First-principles data

| Compound | Space group | Case | Functional | Remark | Result |
|---|---|---|---|---|---|
| Sr12IrTa7O32 | P1 | - | HSE | - | E$_{form}$ -2.89 eV atom⁻¹ |
| NiInIO$_6$ | P4$_2$nm | - | r²SCAN | - | formation energy relative to the convex hull 2 meV/atom; cohesive energy E$_c$ 3.76 eV atom⁻¹; mass density 6.36 g/cm3; ΔH$_f$ (incl. SOC) -0.931 eV atom⁻¹ |
| AgZnPS$_4$ | Pna2$_1$ | Co replacing Zn ($\mathrm{Co_{Zn}}$) | r²SCAN with HSE06 band edges | further charges may be stable | (0/+) level relative to the valence band maximum 0.29 eV; (0/+) level's depth below the conduction band minimum 3.10 eV; (-/0) level relative to the valence band maximum 2.12 eV; (-/0) level's depth below the conduction band minimum 1.28 eV |
| Mg3Zr2NbN6 | C2/m | - | r²SCAN | - | interband contribution to ε$_2$ at 0.5 eV 3.7; interband contribution to ε$_2$ at 0.75 eV 1.5; interband contribution to ε$_2$ at 1 eV 2.0; interband contribution to ε$_2$ at 1.25 eV 0.80; interband contribution to ε$_2$ at 1.5 eV 0.51; interband contribution to ε$_2$ at 2 eV 0.31 |